DFT results

At the r²SCAN level, a single palladium impurity atom in PdAg40Au15 (P1) (remark: with the Pd on Ag) shows a solution energy E_sol of the solute of -0.27 eV, a dopant solution energy at the solubility limit of 0.04 eV, a change in supercell volume induced by a single dopant atom of -2.8 Å3 and a binding energy E_bind between a dopant atom and a vacancy of -0.05 eV.
At the r²SCAN level, a single rhodium impurity atom in Ni7RhSi16 (Fm-3m) shows a solution energy E_sol of the solute of -1.76 eV, a dopant solution energy at the solubility limit of -0.04 eV, a change in supercell volume induced by a single dopant atom of 5.1 Å3 and a binding energy E_bind between a dopant atom and a vacancy of -0.10 eV.